DFT results

According to revPBE+D3(BJ), InGa3Al2Sb6 (P3m1) has a cell volume V (Z = 1) of 354.1 Å³.
According to r²SCAN, LaCoSi3 (I4mm) has a cell volume V (Z = 2) of 167.4 Å³.
At the r2SCAN+U level, ZnMnF6 (P-31c) shows a cell volume V (16 atoms) of 182.2 Å³ and a volume per atom of 11.39 Å³.
At the r²SCAN level, fluorite-type MgF2 (Fm-3m) shows a cell volume V (12 atoms) of 118.2 Å³.
At the MACE-MPA-0 (machine-learned potential) level, HfCr5CN5 (P3m1) shows a cell volume V (12 atoms) of 107.3 Å³.
At the r²SCAN level, In4Al2P3Sb3 (Cm) shows a cell volume V of 674.3 Å³ and a number of formula units Z of 2.
According to r²SCAN, Li12Ca2La2Te3 (P4/nmm) has a cell volume V (38 atoms) of 996.0 Å³.
At the GFN1-xTB (tight binding) level, PtNi3Si4 (Pm) (remark: doubtful: it relaxed to a cell whose proportions differ from the given one's by over 8%) shows a cell volume V of 116.3 Å³ and a number of atoms in the cell of 8.
According to PET-OMat-S (machine-learned potential), LiHfIrSn (F-43m) has a cell volume V (Z = 4) of 269.5 Å³.
At the r2SCAN+rVV10 level, ZnCd2Sn3O6 (P4mm) shows a cell volume V of 198.7 Å³ and a number of atoms in the cell of 12.
At the HSE level, Pb4CdS3Se2 (I4/mmm) shows a cell volume V (Z = 2) of 539.1 Å³.
According to PET-OMat-S (machine-learned potential), W3MoO12 (Pmm2) has a cell volume V of 228.9 Å³ and a number of atoms in the cell of 16.
According to r²SCAN, Mg2In5 (C2/c) has a cell volume V of 685.2 Å³ and a number of atoms in the cell of 28.
According to r²SCAN, CaTi2O5 (P-1) has a cell volume V (16 atoms) of 199.2 Å³.
At the HSE level, MgHgS2 (Pmn21) shows a cell volume V of 180.8 Å³, a number of atoms in the cell of 8 and a volume per atom of 22.60 Å³.
According to r²SCAN, Ta3Ru8Al7 (Cmmm) has a cell volume V of 513.7 Å³ and a number of formula units Z of 2.
According to GGA-PBEsol, Pb2Sn4ZnHgSe8 (C2/m) has a cell volume V of 813.2 Å³ and a number of atoms in the cell of 32.
At the PET-OMAD-S (machine-learned potential) level, Co4Ni4AsP3 (I4mm) shows a cell volume V of 267.9 Å³, a number of formula units Z of 2 and a volume per atom of 11.16 Å³.
According to PBE+D3(BJ), 2H-SnS2 has a cell volume V of 67.55 Å³ and a number of formula units Z of 1.
At the r²SCAN level, Zr6Al2InN3 (Cmcm) shows a cell volume V (48 atoms) of 804.9 Å³.
According to r²SCAN, Li2Ca2Ge5O13 (P-1) has a cell volume V (44 atoms) of 585.2 Å³ and a volume per atom of 13.30 Å³.
At the r²SCAN level, ScNiIrSn (F-43m) shows a cell volume V (16 atoms) of 256.3 Å³.
According to optB88-vdW, WMoSe4 (Pmma) has a cell volume V of 258.9 Å³ and a number of atoms in the cell of 12.
At the PET-OMat-S (machine-learned potential) level, AuZn5 (P-62m) shows a cell volume V of 91.72 Å³ and a number of formula units Z of 1.